DFT results

Pd(111) deposited on Ga2O3(100) (β-gallia type) | r²SCAN+rVV10 | spacing 2.34 Å
Ir(111) on Sr-ended SrSnO3(010) (orthorhombic perovskite structure) | r²SCAN+rVV10 | spacing 2.47 Å
Rh(001) deposited on bismite-structured Bi2O3(010) | r²SCAN+rVV10 | spacing 1.45 Å
Hf(0001) deposited on In2O3(110) (bixbyite type) | r²SCAN+rVV10 (remark: the interface didn't stay intact) | spacing -0.45 Å